## monoclinic Hf2PtSe3Te3 [Cm], 2D form, 1 layer
HSE06+D3 results
cleavage energy E_cl: 0.27 J/m^2

## monoclinic Br2NbSe2 [C2/m], p-type transport
HSE06 with spin–orbit coupling results
Seebeck coefficient at 300 K and a carrier concentration of 1e+18 cm⁻³: 629 uV/K
Seebeck coefficient at 300 K and a carrier concentration of 1e+19 cm⁻³: 432 uV/K
Seebeck coefficient at 300 K and a carrier concentration of 1e+20 cm⁻³: 238 uV/K
Seebeck coefficient at 300 K and a carrier concentration of 1e+21 cm⁻³: 86 uV/K